We ran r2SCAN+rVV10 on BaCu<sub>2</sub>O<sub>2</sub>Br (space group I4/m, #87) and found that its volume of the conventional unit cell (Z = 4) is 495.1 Å³.
When MgLuNi<sub>4</sub> (space group F-43m, #216) is calculated with PET-OMat-S (machine-learned potential), the unit-cell volume is 331.3 Å³, the number of formula units Z is 4 and the volume per atom is 13.81 Å³.
When Cs<sub>2</sub>LiOCl (space group P4/mmm, #123) is calculated with MS0, the volume of the conventional unit cell is 138.4 Å³, the number of atoms in the cell is 5 and the volume per atom is 27.69 Å³.
When LaLu<sub>3</sub>Co<sub>2</sub>Sn<sub>5</sub> (space group Cm, #8) is calculated with DFT-HSE06, the volume of the conventional unit cell is 506.7 Å³ and the number of formula units Z is 2.
We ran DFT-PBEsol on InGaPAs (space group Pmm2, #25) and found that its volume of the conventional unit cell is 95.75 Å³ and its number of formula units Z is 1.
When Ba<sub>4</sub>BiSbO<sub>8</sub> (space group Cmmm, #65) is calculated with DFT-r2SCAN, the volume of the conventional unit cell is 495.6 Å³, the number of atoms in the cell is 28 and the volume per atom is 17.70 Å³.
When ScCoRuIn (space group F-43m, #216) is calculated with DFT-r2SCAN, the unit cell volume (16 atoms) is 256.3 Å³.
We ran DFT-PBEsol on Ti4Y2O9 (space group R3) and found that its unit cell volume (hexagonal axes) is 485.9 Å³ and its number of atoms in the cell is 45.